At the r2SCAN on a learned potential's paths level, vacancy-mediated Zn self-diffusion in SnIn₂ZnO₆ (R3) (ion charge: 2, path: the easiest that leads in all three directions) shows a 3D migration barrier of 5.79 eV.